Simulation summary

| crystal | space group | method | result |
|---|---|---|---|
| CsClO4 | P21/m | r²SCAN | magnetic moment 0.00 μB/formula unit |
| Ta2W6CoAl | Pmma | r²SCAN | net magnetic moment 0.00 μB per formula unit |
| Ba2Sr2Au3 | I213 | r2SCAN+rVV10 | total spin moment 0.00 μB per formula unit |
| K4Mn3F12 | Cmmm | r2SCAN+U | total magnetic moment 0.00 μB/formula unit |